First-principles data

At the DFT (PBEsol) level, orthorhombic Pr3CuSi3 (space group #44) shows a volume of the conventional unit cell (Z = 2) of 311.8 Å³ and a volume per atom of 22.27 Å³.